Task: estimate the r2SCAN result for inverse spinel SnZn$_{2}$O$_{4}$ (P4$_{1}$22) (remark: signs depend on the cell's orientation).
Answer: r$_{41}$ 0.05 pm/V

Q: What does r2SCAN give for wurtzite-derived ZnSiN$_{2}$ (remark: signs depend on the cell's orientation)?
A: The r$_{13}$ is -0.26 pm/V, the r$_{42}$ is 0.24 pm/V, the r$_{23}$ is -0.06 pm/V, the r$_{51}$ is -0.01 pm/V and the r$_{33}$ is 0.00 pm/V.

Task: estimate the r2SCAN and r2SCAN+rVV10 result for GaSe$_{2}$ (P1) (remark: signs depend on the cell's orientation).
Answer: r$_{21}$ 4.22 pm/V, r$_{32}$ 4.06 pm/V, r$_{42}$ -3.40 pm/V, r$_{63}$ -3.26 pm/V, r$_{52}$ -2.78 pm/V and r$_{41}$ -1.81 pm/V